Computed values

La₂AgAuSn₄ (Amm2, no. 38), in the La₂AgAuGa₄ lattice / DFT (LDA) / DOS within ~0.2 eV of E_F 0.454 states/eV per atom
Hf₂TiN₂ (R3m, no. 160) / DFT (r2SCAN) / DOS within ~0.2 eV of E_F 0.664 states/eV per atom / isotropically averaged Drude plasma energy 2.831 eV / basal-plane Drude plasma energy ħω_p 2.729 eV / unscreened plasma frequency along c 3.024 eV / product of resistivity and electron mean free path, averaged over directions 16.90 10⁻¹⁶ Ω m² / ab-plane ρ × λ 17.63 10⁻¹⁶ Ω m²
Hf₂Pt₃Pd, film, in (110) orientation,, ≈7-Å-thick layer / DFT (LDA) / DOS within ~0.2 eV of E_F 0.477 states/eV per atom
ordered YTe₀.₅Se₀.₅ (R3m, no. 160), under uniaxial strain of +1.5% in the [11-20] direction, other dimensions fixed / HSE12s / DOS within ~0.2 eV of E_F 0.115 states/eV per atom / strain energy E_s 2.180 meV/atom / uniaxial tensile stress (negative in compression) 1.745 GPa
InAl3N2Sb2 (Cm) / DFT (PBEsol) / DOS within ~0.2 eV of E_F 0.247 states/eV per atom
Zn₂SnPbSb₄ (I-4, no. 82), at p = 3 GPa / DFT (PBEsol) / DOS within ~0.2 eV of E_F 0.082 states/eV per atom
Ru₂PtNi (Cmmm, no. 65), (100) biaxial strain, ε_∥ = +2.4%, ε_⊥ = 0 / DFT (LDA) / DOS within ~0.2 eV of E_F 1.573 states/eV per atom / avg. Fermi velocity v_F 3.374 10⁵ m/s / strain energy E_s 32.34 meV/atom / mean biaxial stress (tension positive) 15.54 GPa
FeCoPd₆ (P4/mmm, no. 123), -0.75% biaxial strain parallel to (001) / DFT (r2SCAN) / DOS within ~0.2 eV of E_F 0.695 states/eV per atom / spin polarization ratio near the Fermi energy -50.67 % / largest atomic spin magnetic moment 3.585 Bohr magnetons / orbital magnetic moment μ_L of the most magnetic species 0.053 Bohr magnetons / strain energy E_s 1.054 meV/atom / mean biaxial stress (tension positive) -1.580 GPa
WRu₂Cu (Cmcm, no. 63) / DFT (r2SCAN) / DOS within ~0.2 eV of E_F 0.702 states/eV per atom
La3Ga2 (I4/mmm), +3% biaxial strain in the (001) plane / AM05 / DOS within ~0.2 eV of E_F 1.178 states/eV per atom / mean biaxial stress (tension positive) 1.131 GPa
CrFe₂Co (I-4m2, no. 119), in the CrFe₂Rh lattice / BEEF-vdW (remark: doubtful) / DOS within ~0.2 eV of E_F 1.066 states/eV per atom / avg. Fermi velocity v_F 2.350 10⁵ m/s / spin polarization ratio near the Fermi energy -60.98 % / largest atomic spin magnetic moment 2.657 Bohr magnetons
TiCoCuAl (Pmm2, no. 25) / HSE12 / DOS within ~0.2 eV of E_F 0.477 states/eV per atom / avg. Fermi velocity v_F 4.789 10⁵ m/s